First-principles data

formula  symmetry  system  method  remark  result
Mo$_3$Au$_2$N$_2$  P$\bar{3}$m1  (0001)-oriented surface  the study of adsorption in HSE06 (starting from r²SCAN's structures)  -  HSE06 adsorption energy of CO -0.37 eV
SmMgAu  P$\bar{6}$2m  (11$\bar{2}$1)-oriented surface  the study of adsorption in HSE06 (starting from r²SCAN's structures)  on one of two sides that nearly tie  HSE06 adsorption energy of CO -1.23 eV; HSE06 adsorption energy of H relative to that of CO 0.28 eV